Computed values

monoclinic AuLaSrTe3 [P2_1/m] | r²SCAN+rVV10 | zz component of the Sr electric-field-gradient tensor in its principal axis system -2.74 ×10²¹ V/m² | asymmetry parameter η of the Sr EFG tensor 0.75 | Sr quadrupolar coupling magnitude 20.2 MHz | max. NQR freq. (Sr) 3.21 MHz | zz component of the La electric-field-gradient tensor in its principal axis system -2.32 ×10²¹ V/m² | asymmetry parameter η of the La EFG tensor 0.35
Ca2Al3InO8 [Pm] | LDA | mixing enthalpy with respect to P21/m CaAl2O4 and P21/m CaIn2O4 51.85 meV atom⁻¹